Simulation summary

[HSE06+D3] ScRh3 [Pm-3m]: cell volume V (4 atoms) = 56.04 Å³
[r²SCAN] rhombohedral KFeF6 [R-3m]: cell volume V (hexagonal axes) = 332.0 Å³, number of atoms in the cell = 24
[PET-OMAD-S (machine-learned potential)] Pb6S2SeTe3 [Pmmm]: cell volume V = 363.9 Å³, number of atoms in the cell = 12
[SG4] tetragonal Ta2MoZn [P4/mmm]: cell volume V (Z = 1) = 64.35 Å³, volume per atom = 16.09 Å³
[Stillinger-Weber (force field)] ZnHg3S4 [P-43m]: cell volume V = 190.1 Å³, number of atoms in the cell = 8, volume per atom = 23.76 Å³
[LDA] hexagonal Sn3As4 [P63/m]: cell volume V (Z = 2) = 427.3 Å³, volume per atom = 30.52 Å³
[LDA] hexagonal YSi2 [P6/mmm]: cell volume V (3 atoms) = 54.46 Å³, volume per atom = 18.15 Å³
[r2SCAN+rVV10] rhombohedral LiSnCl3 [R3c]: cell volume V (hexagonal axes, 30 atoms) = 728.4 Å³
[MS0] orthorhombic CaZrO3: cell volume V = 260.6 Å³, number of atoms in the cell = 20
[PBEsol] rhombohedral RuCo [R-3m]: cell volume V (hexagonal axes, Z = 6) = 144.7 Å³
[LDA] Ag: cell volume V = 64.42 Å³, number of atoms in the cell = 4
[LDA] monoclinic Ga2Se5 [C2/m]: cell volume V = 324.2 Å³, number of atoms in the cell = 14
[r²SCAN] cubic WGaCl6 [F-43m]: cell volume V (Z = 4) = 898.6 Å³
[r²SCAN] RbZn4(BO3)3 [P2/c]: cell volume V = 434.5 Å³, number of formula units Z = 2
[RPBE] full-Heusler Co2FeSi: cell volume V = 182.6 Å³, number of formula units Z = 4
[r2SCAN+rVV10] rhombohedral TlAsTe2 [R-3m]: cell volume V (hexagonal axes) = 363.0 Å³, number of formula units Z = 3
[HSE06] L12 TaRh3: cell volume V = 56.99 Å³, number of formula units Z = 1
[LDA] monoclinic Ag2AuSb4 [C2/m]: cell volume V (14 atoms) = 335.4 Å³
[SevenNet-0 (machine-learned potential)] orthorhombic TaNb3O8 [Pmmm]: cell volume V (12 atoms) = 146.1 Å³
[SCAN+rVV10] MoSi2-type AlAu2: cell volume V (Z = 2) = 94.66 Å³, volume per atom = 15.78 Å³
[r²SCAN] Sc2WC2 [C2/m]: cell volume V = 276.6 Å³, number of formula units Z = 4, volume per atom = 13.83 Å³
[r²SCAN] cubic Cr [Im-3m]: cell volume V = 22.43 Å³, number of atoms in the cell = 2
[LDA] hexagonal CaGa5 [P6/mmm]: cell volume V = 114.2 Å³, number of formula units Z = 1
[r²SCAN] rhombohedral W2Mo5 [R-3m]: cell volume V (hexagonal axes, Z = 3) = 329.9 Å³
[r²SCAN] GdGaO3 [C2/m]: cell volume V (Z = 4) = 255.4 Å³
[PET-OMat-S (machine-learned potential)] IrPd2Sn4 [R-3m]: cell volume V (hexagonal axes) = 452.5 Å³, number of formula units Z = 3
[r²SCAN] orthorhombic Ca2NiCu [Amm2]: cell volume V (Z = 2) = 179.9 Å³
[r²SCAN] orthorhombic Cu3AsS3Se [Amm2]: cell volume V (32 atoms) = 604.4 Å³, volume per atom = 18.89 Å³
[HSE06] rhombohedral LiLuSe2 [R-3m]: cell volume V (hexagonal axes, 12 atoms) = 266.5 Å³
[PBEsol] trigonal Ge4S5 [P-3m1]: cell volume V (9 atoms) = 170.9 Å³
[r²SCAN] hexagonal Y6Pd2Si [P-62m]: cell volume V = 230.0 Å³, number of formula units Z = 1
[r2SCAN+U] NaNiZr2F11 [C2/m]: cell volume V (Z = 2) = 422.1 Å³